Calculated properties

Formula; Space group; Functional; Result
KYGeS4; P2_1; r²SCAN+rVV10; "cell volume 347.8 Å³; number of atoms in the cell 14; volume per atom 24.84 Å³"
Sr2Ir4InSb3; P-4m2; r2SCAN; cell volume (Z = 1) 219.0 Å³
CrAs2; P-6m2; HSE06; cell volume (3 atoms) 49.38 Å³
CaIrO3-type Ga2O3; Cmcm; r2SCAN; cell volume (20 atoms) 185.4 Å³
ZrGeSi4N8; Pm; PBE; cell volume (14 atoms) 167.9 Å³
MnNi5; Cmmm; PBEsol; cell volume (12 atoms) 127.9 Å³
Sc4PdAg3; P4/mmm; MACE-MPA-0 (machine-learned potential); "cell volume (8 atoms) 158.9 Å³; volume per atom 19.86 Å³"
AlMo3; Fm-3m; PBEsol; "cell volume 241.0 Å³; number of formula units Z 4"
Ti5Si2O; C2/m; r2SCAN; cell volume (160 atoms) 2234 Å³
La2SbSe; P4/mmm; PET-OMat-S (machine-learned potential); "cell volume 127.6 Å³; number of formula units Z 1"
ScAuSn; Pnma; OFR2; "cell volume (Z = 4) 247.8 Å³; volume per atom 20.65 Å³"
Rb3Dy3US8; R-3m; r²SCAN+rVV10; "cell volume (hexagonal axes) 1289 Å³; number of atoms in the cell 45"
Mn3Sn; P63/mmc; revPBE+D3; "cell volume (Z = 2) 110.1 Å³; volume per atom 13.76 Å³"
Ca2Fe3O8; C2/m; r2SCAN; cell volume (26 atoms) 306.5 Å³
CaNb2O6; Pbcn; PBE; cell volume (36 atoms) 468.4 Å³
Ge2ZrSnO6; Pm; r2SCAN; "cell volume 140.4 Å³; number of formula units Z 1"